Calculated properties

La2MgO4 (#64), free carriers (electrons)
functional: HSE06 + spin-orbit coupling
Seebeck coefficient α for a doping density of 1e+18/cm³ at 900 K: -620 μV/K
Seebeck coefficient α for a doping density of 1e+19/cm³ at 900 K: -423 μV/K
Seebeck coefficient α for a doping density of 1e+20/cm³ at 900 K: -229 μV/K
Seebeck coefficient α for a doping density of 1e+21/cm³ at 900 K: -68 μV/K

lithium hexafluoroniobate (#148), free carriers (electrons)
functional: HSE06 + spin-orbit coupling
remark: The electrons are so heavy that they may hop rather than move in bands, which the calculation assumes
Seebeck coefficient α for a doping density of 1e+18/cm³ at 900 K: -915 μV/K
Seebeck coefficient α for a doping density of 1e+19/cm³ at 900 K: -716 μV/K
Seebeck coefficient α for a doping density of 1e+20/cm³ at 900 K: -518 μV/K
Seebeck coefficient α for a doping density of 1e+21/cm³ at 900 K: -318 μV/K

rhombohedral erbium oxyfluoride, hole transport
functional: HSE06
Seebeck coefficient α for a doping density of 1e+18/cm³ at 900 K: 817 μV/K
Seebeck coefficient α for a doping density of 1e+19/cm³ at 900 K: 619 μV/K
Seebeck coefficient α for a doping density of 1e+20/cm³ at 900 K: 420 μV/K
Seebeck coefficient α for a doping density of 1e+21/cm³ at 900 K: 223 μV/K

Sr2BiVO6 (#36), hole transport
functional: r2SCAN + spin-orbit coupling
Seebeck coefficient α for a doping density of 1e+18/cm³ at 900 K: 774 μV/K
Seebeck coefficient α for a doping density of 1e+19/cm³ at 900 K: 575 μV/K
Seebeck coefficient α for a doping density of 1e+20/cm³ at 900 K: 376 μV/K
Seebeck coefficient α for a doping density of 1e+21/cm³ at 900 K: 173 μV/K

CsAg3S2 (#12), free carriers (electrons)
functional: HSE06 + spin-orbit coupling
Seebeck coefficient α for a doping density of 1e+18/cm³ at 900 K: -483 μV/K
Seebeck coefficient α for a doping density of 1e+19/cm³ at 900 K: -289 μV/K
Seebeck coefficient α for a doping density of 1e+20/cm³ at 900 K: -122 μV/K

Ti2NiRuSb2 (#122), free carriers (electrons)
functional: HSE06 + spin-orbit coupling
Seebeck coefficient α for a doping density of 1e+18/cm³ at 900 K: -116 μV/K
Seebeck coefficient α for a doping density of 1e+19/cm³ at 900 K: -434 μV/K
Seebeck coefficient α for a doping density of 1e+20/cm³ at 900 K: -294 μV/K
Seebeck coefficient α for a doping density of 1e+21/cm³ at 900 K: -122 μV/K

Sn3As2Te2S4 (#166), hole transport
functional: HSE06 + spin-orbit coupling
Seebeck coefficient α for a doping density of 1e+18/cm³ at 900 K: 40 μV/K
Seebeck coefficient α for a doping density of 1e+19/cm³ at 900 K: 112 μV/K
Seebeck coefficient α for a doping density of 1e+20/cm³ at 900 K: 216 μV/K
Seebeck coefficient α for a doping density of 1e+21/cm³ at 900 K: 81 μV/K

YNiSb (#216), hole transport
functional: r2SCAN + spin-orbit coupling
remark: The undoped crystal's own electrons and holes change the coefficient by 10 μV/K or more up to 10¹⁹ per cm³ at 600 K and up to 10²⁰ at 900 K, and the second set's often at heavier doping and lower temperature too. Those values hang on the gap, and on giving electrons and holes the same relaxation time. HSE06 gives these bands a gap of 0.39 eV
Seebeck coefficient α for a doping density of 1e+18/cm³ at 900 K: 28 μV/K
Seebeck coefficient α for a doping density of 1e+19/cm³ at 900 K: 93 μV/K
Seebeck coefficient α for a doping density of 1e+20/cm³ at 900 K: 219 μV/K
Seebeck coefficient α for a doping density of 1e+21/cm³ at 900 K: 97 μV/K

Ba2SnSe2S2 (#11), free carriers (electrons)
functional: HSE06 + spin-orbit coupling
Seebeck coefficient α for a doping density of 1e+18/cm³ at 900 K: -605 μV/K
Seebeck coefficient α for a doping density of 1e+19/cm³ at 900 K: -409 μV/K
Seebeck coefficient α for a doping density of 1e+20/cm³ at 900 K: -232 μV/K
Seebeck coefficient α for a doping density of 1e+21/cm³ at 900 K: -103 μV/K

YAl3C3 (#194), free carriers (electrons)
functional: HSE06 + spin-orbit coupling
Seebeck coefficient α for a doping density of 1e+18/cm³ at 900 K: -232 μV/K
Seebeck coefficient α for a doping density of 1e+19/cm³ at 900 K: -400 μV/K
Seebeck coefficient α for a doping density of 1e+20/cm³ at 900 K: -232 μV/K
Seebeck coefficient α for a doping density of 1e+21/cm³ at 900 K: -84 μV/K

ordered Mg0.5Zn0.5S (#26), free carriers (electrons)
functional: HSE06 + spin-orbit coupling
Seebeck coefficient α for a doping density of 1e+18/cm³ at 900 K: -454 μV/K
Seebeck coefficient α for a doping density of 1e+19/cm³ at 900 K: -261 μV/K
Seebeck coefficient α for a doping density of 1e+20/cm³ at 900 K: -100 μV/K

Cs3CdBr5 (#140), free carriers (electrons)
functional: HSE06 + spin-orbit coupling
Seebeck coefficient α for a doping density of 1e+18/cm³ at 900 K: -536 μV/K
Seebeck coefficient α for a doping density of 1e+19/cm³ at 900 K: -340 μV/K
Seebeck coefficient α for a doping density of 1e+20/cm³ at 900 K: -157 μV/K

Nd(OH)2Cl (P21/m), electrons
functional: HSE06
Seebeck coefficient α for a doping density of 1e+18/cm³ at 900 K: -642 μV/K
Seebeck coefficient α for a doping density of 1e+19/cm³ at 900 K: -444 μV/K
Seebeck coefficient α for a doping density of 1e+20/cm³ at 900 K: -254 μV/K
Seebeck coefficient α for a doping density of 1e+21/cm³ at 900 K: -106 μV/K

CuGaCOCl4 (#2), free carriers (electrons)
functional: HSE06 + spin-orbit coupling
Seebeck coefficient α for a doping density of 1e+18/cm³ at 900 K: -736 μV/K
Seebeck coefficient α for a doping density of 1e+19/cm³ at 900 K: -538 μV/K
Seebeck coefficient α for a doping density of 1e+20/cm³ at 900 K: -340 μV/K
Seebeck coefficient α for a doping density of 1e+21/cm³ at 900 K: -147 μV/K

enargite-type copper thiophosphate, free carriers (electrons)
functional: HSE06 + spin-orbit coupling
Seebeck coefficient α for a doping density of 1e+18/cm³ at 900 K: -737 μV/K
Seebeck coefficient α for a doping density of 1e+19/cm³ at 900 K: -539 μV/K
Seebeck coefficient α for a doping density of 1e+20/cm³ at 900 K: -342 μV/K
Seebeck coefficient α for a doping density of 1e+21/cm³ at 900 K: -152 μV/K

HgCd3O4 (Pmn21), electrons
functional: r2SCAN + spin-orbit coupling
remark: The undoped crystal's own electrons and holes change the coefficient by 10 μV/K or more up to 10¹⁹ per cm³ at 300 K, up to 10¹⁹ at 600 K and up to 10¹⁹ at 900 K, and the second set's often at heavier doping and lower temperature too. Those values hang on the gap, and on giving electrons and holes the same relaxation time. r2SCAN usually makes a gap too narrow. HSE06 gives these bands a gap of 0.56 eV
Seebeck coefficient α for a doping density of 1e+18/cm³ at 900 K: -67 μV/K
Seebeck coefficient α for a doping density of 1e+19/cm³ at 900 K: -72 μV/K
Seebeck coefficient α for a doping density of 1e+20/cm³ at 900 K: -80 μV/K

barium dititanate (#62), free carriers (electrons)
functional: r2SCAN + spin-orbit coupling
Seebeck coefficient α for a doping density of 1e+18/cm³ at 900 K: -748 μV/K
Seebeck coefficient α for a doping density of 1e+19/cm³ at 900 K: -550 μV/K
Seebeck coefficient α for a doping density of 1e+20/cm³ at 900 K: -352 μV/K
Seebeck coefficient α for a doping density of 1e+21/cm³ at 900 K: -164 μV/K

ZnPdPt2O6 (#65), hole transport
functional: HSE06 + spin-orbit coupling
Seebeck coefficient α for a doping density of 1e+18/cm³ at 900 K: 746 μV/K
Seebeck coefficient α for a doping density of 1e+19/cm³ at 900 K: 547 μV/K
Seebeck coefficient α for a doping density of 1e+20/cm³ at 900 K: 349 μV/K
Seebeck coefficient α for a doping density of 1e+21/cm³ at 900 K: 147 μV/K

bismuth pentafluoride (#87), hole transport
functional: r2SCAN + spin-orbit coupling
remark: The holes are so heavy that they may hop rather than move in bands, which the calculation assumes
Seebeck coefficient α for a doping density of 1e+18/cm³ at 900 K: 935 μV/K
Seebeck coefficient α for a doping density of 1e+19/cm³ at 900 K: 737 μV/K
Seebeck coefficient α for a doping density of 1e+20/cm³ at 900 K: 538 μV/K
Seebeck coefficient α for a doping density of 1e+21/cm³ at 900 K: 340 μV/K

K2Sn(NH2)6 (#148), hole transport
functional: HSE06 + spin-orbit coupling
remark: The holes are so heavy that they may hop rather than move in bands, which the calculation assumes
Seebeck coefficient α for a doping density of 1e+18/cm³ at 900 K: 831 μV/K
Seebeck coefficient α for a doping density of 1e+19/cm³ at 900 K: 633 μV/K
Seebeck coefficient α for a doping density of 1e+20/cm³ at 900 K: 434 μV/K
Seebeck coefficient α for a doping density of 1e+21/cm³ at 900 K: 233 μV/K

Hf2ZrNiPd3As4 (#6), free carriers (electrons)
functional: r2SCAN + spin-orbit coupling
remark: The undoped crystal's own electrons and holes change the coefficient by 10 μV/K or more up to 10²⁰ per cm³ at 300 K, up to 10²¹ at 600 K and up to 10²¹ at 900 K, and the second set's often at heavier doping and lower temperature too. Those values, of which some even have their sign reversed, hang on the overlap, and on giving electrons and holes the same relaxation time. r2SCAN can close a real gap. HSE06 gives these bands no gap
Seebeck coefficient α for a doping density of 1e+18/cm³ at 900 K: 1 μV/K
Seebeck coefficient α for a doping density of 1e+19/cm³ at 900 K: 1 μV/K
Seebeck coefficient α for a doping density of 1e+20/cm³ at 900 K: -5 μV/K
Seebeck coefficient α for a doping density of 1e+21/cm³ at 900 K: -49 μV/K

Sr2MgBiP (#36), hole transport
functional: HSE06 + spin-orbit coupling
Seebeck coefficient α for a doping density of 1e+18/cm³ at 900 K: 516 μV/K
Seebeck coefficient α for a doping density of 1e+19/cm³ at 900 K: 335 μV/K
Seebeck coefficient α for a doping density of 1e+20/cm³ at 900 K: 174 μV/K
Seebeck coefficient α for a doping density of 1e+21/cm³ at 900 K: 71 μV/K

bismuthyl nitrate (#39), free carriers (electrons)
functional: HSE06 + spin-orbit coupling
Seebeck coefficient α for a doping density of 1e+18/cm³ at 900 K: -723 μV/K
Seebeck coefficient α for a doping density of 1e+19/cm³ at 900 K: -525 μV/K
Seebeck coefficient α for a doping density of 1e+20/cm³ at 900 K: -326 μV/K
Seebeck coefficient α for a doping density of 1e+21/cm³ at 900 K: -132 μV/K

Mg2ZnSeS2 (Cmc21), electrons
functional: r2SCAN + spin-orbit coupling
Seebeck coefficient α for a doping density of 1e+18/cm³ at 900 K: -454 μV/K
Seebeck coefficient α for a doping density of 1e+19/cm³ at 900 K: -260 μV/K
Seebeck coefficient α for a doping density of 1e+20/cm³ at 900 K: -100 μV/K

Ca6Se5S (#12), hole transport
functional: HSE06 + spin-orbit coupling
Seebeck coefficient α for a doping density of 1e+18/cm³ at 900 K: 636 μV/K
Seebeck coefficient α for a doping density of 1e+19/cm³ at 900 K: 438 μV/K
Seebeck coefficient α for a doping density of 1e+20/cm³ at 900 K: 247 μV/K
Seebeck coefficient α for a doping density of 1e+21/cm³ at 900 K: 102 μV/K

CaAgBi (P63mc), electrons
functional: HSE06 + spin-orbit coupling
Seebeck coefficient α for a doping density of 1e+18/cm³ at 900 K: -71 μV/K
Seebeck coefficient α for a doping density of 1e+19/cm³ at 900 K: -76 μV/K
Seebeck coefficient α for a doping density of 1e+20/cm³ at 900 K: -113 μV/K
Seebeck coefficient α for a doping density of 1e+21/cm³ at 900 K: -119 μV/K

Mg3TeO6 (R-3), electrons
functional: r2SCAN + spin-orbit coupling
Seebeck coefficient α for a doping density of 1e+18/cm³ at 900 K: -535 μV/K
Seebeck coefficient α for a doping density of 1e+19/cm³ at 900 K: -338 μV/K
Seebeck coefficient α for a doping density of 1e+20/cm³ at 900 K: -157 μV/K

TlHg5Cl11 (#12), free carriers (electrons)
functional: r2SCAN + spin-orbit coupling
Seebeck coefficient α for a doping density of 1e+18/cm³ at 900 K: -594 μV/K
Seebeck coefficient α for a doping density of 1e+19/cm³ at 900 K: -397 μV/K
Seebeck coefficient α for a doping density of 1e+20/cm³ at 900 K: -206 μV/K
Seebeck coefficient α for a doping density of 1e+21/cm³ at 900 K: -56 μV/K

SrGaNbO5 (#15), free carriers (electrons)
functional: r2SCAN + spin-orbit coupling
Seebeck coefficient α for a doping density of 1e+18/cm³ at 900 K: -760 μV/K
Seebeck coefficient α for a doping density of 1e+19/cm³ at 900 K: -562 μV/K
Seebeck coefficient α for a doping density of 1e+20/cm³ at 900 K: -368 μV/K
Seebeck coefficient α for a doping density of 1e+21/cm³ at 900 K: -193 μV/K

Ba3Sr3As4P2 (#189), free carriers (electrons)
functional: r2SCAN + spin-orbit coupling
remark: The undoped crystal's own electrons and holes change the coefficient by 10 μV/K or more up to 10¹⁸ per cm³ at 600 K and up to 10¹⁹ at 900 K, and the second set's often at heavier doping and lower temperature too. Those values hang on the gap, and on giving electrons and holes the same relaxation time. r2SCAN usually makes a gap too narrow. HSE06 gives these bands a gap of 0.87 eV
Seebeck coefficient α for a doping density of 1e+18/cm³ at 900 K: -308 μV/K
Seebeck coefficient α for a doping density of 1e+19/cm³ at 900 K: -369 μV/K
Seebeck coefficient α for a doping density of 1e+20/cm³ at 900 K: -218 μV/K
Seebeck coefficient α for a doping density of 1e+21/cm³ at 900 K: -99 μV/K

zinc-blende indium antimonide, hole transport
functional: r2SCAN + spin-orbit coupling
remark: The undoped crystal's own electrons and holes change the coefficient by 10 μV/K or more up to 10¹⁹ per cm³ at 300 K, up to 10¹⁹ at 600 K and up to 10¹⁹ at 900 K, and the second set's often at heavier doping and lower temperature too. Those values, of which some even have their sign reversed, hang on the gap, and on giving electrons and holes the same relaxation time. r2SCAN can close a real gap. HSE06 gives these bands a gap of 0.12 eV
Seebeck coefficient α for a doping density of 1e+18/cm³ at 900 K: -66 μV/K
Seebeck coefficient α for a doping density of 1e+19/cm³ at 900 K: 74 μV/K
Seebeck coefficient α for a doping density of 1e+20/cm³ at 900 K: 178 μV/K
Seebeck coefficient α for a doping density of 1e+21/cm³ at 900 K: 80 μV/K

K2SbF5 (Cmcm), electrons
functional: r2SCAN + spin-orbit coupling
Seebeck coefficient α for a doping density of 1e+18/cm³ at 900 K: -750 μV/K
Seebeck coefficient α for a doping density of 1e+19/cm³ at 900 K: -552 μV/K
Seebeck coefficient α for a doping density of 1e+20/cm³ at 900 K: -356 μV/K
Seebeck coefficient α for a doping density of 1e+21/cm³ at 900 K: -181 μV/K